Simulation summary

- Hf$_{2}$Mn$_{3}$Ni in R$\bar{3}$m, #166: r2SCAN meta-GGA mean interband ε2 from 800 to 2500 nm 38